Calculated properties

Y₂Ga₄AlBN₈ (No. 38) was studied in hybrid DFT (HSE06), where its computed smallest valence-to-conduction band gap at the same k-point equals 2.890 eV and its median of the optical transition energies equals 7.718 eV.
Within r²SCAN+rVV10, Ag2AuPSe4 (I-4) is found to have a ρ_calc of 6.44 g/cm³.
Within r²SCAN+rVV10, BaIn2Te4 (Cccm) is found to have a CBM effective mass of 0.29 mₑ.
Within DFT (r2SCAN), LiHo₃Ge₂O₈F₂ (No. 15) (T = 300 K) is found to have a percentage ratio of third-order to harmonic forces under classical thermal sampling of 15, a four-phonon scattering as a percentage of all scattering of heat-carrying phonons of 9 and a percentage contribution of tunneling to thermal conductivity of 17.
I4/mcm Ta2Ni(101) on P63mc AlN(10-10) was studied in r²SCAN+rVV10, where its minimum distance across the interface d_min equals 2.00 Å and its dipole-induced potential shift at the interface equals 0.862 eV.
Within DFT (r2SCAN), YP5O14 (C2/c) is found to have a Fröhlich polaron constant α of conduction electrons of 2.35, a polaron binding energy for electrons of 179 meV, an e⁻ polaron eff. mass of 0.88 mₑ, a Frohlich coupling strength for holes of 7.74 and a mean longitudinal optical phonon energy of 74 meV.
Within DFT (r2SCAN), the (110) facet of Zr₃PtN (No. 63) (9.6 Å thick layer) is found to have a computed band-gap energy of 0.00 eV.
Within rSCAN, LaPt₃ (No. 221) is found to have a D(E) averaged from about 0.2 eV below to about 0.2 eV above EF of 0.544 states/eV per atom.